According to r2SCAN, In2SnTe3S2 in P1 (remark: doubtful: the cell and its end members may not have kept one structure) has a mixing energy relative to In2SnS5 and In2SnTe5 in the P1 structure of 17.25 meV atom⁻¹.